First-principles data

formula  symmetry  case  theory  average lateral strain [%]
ordered In0.5Ga0.5AlO3  R-3  uniaxial [0001] strain of -1%  r2SCAN  0.152
zircon-type hafnium(IV) silicate  -  uniaxial [001] strain of +1%  HSE06  -0.305
Sn2Pt5  P4/mmm  uniaxial [110] strain of +2%  r2SCAN  -0.672
Cs2GeCl5Br  I4mm  uniaxial [001] strain of -1.5%  HSE06  0.471